First-principles data

kesterite-type Cu₂ZnSnS₄, -4.5% uniaxial strain along [001] | HSE06 | theoretical bandgap: 1.25 eV